Crystal, Symmetry, Theory, Result
hexagonal ZnS, -, SevenNet-0+D3(BJ) (machine-learned potential), conventional cell volume 78.10 Å³; number of atoms in the cell 4
FeNi3Sn4, P-3m1, r2SCAN, conventional cell volume 140.3 Å³; number of formula units Z 1
Pb7Br3Cl11, Pm, r2SCAN+rVV10, conventional cell volume (Z = 1) 576.2 Å³
ordered FeSe0.5S1.5, Pm, PBE, conventional cell volume 86.07 Å³; number of atoms in the cell 6
Zn2HgS2Te, I-4m2, MACE-MPA-0+D3(BJ) (machine-learned potential), conventional cell volume 294.0 Å³; number of atoms in the cell 12
TiAg, P4/nmm, PBEsol, conventional cell volume (4 atoms) 65.66 Å³; volume per atom 16.41 Å³
BaNiSi, Cmce, MACE-MPA-0 (machine-learned potential), conventional cell volume (Z = 8) 589.9 Å³; volume per atom 24.58 Å³
Ti6NbZn5, Cmmm, r2SCAN, conventional cell volume 377.0 Å³; number of formula units Z 2; volume per atom 15.71 Å³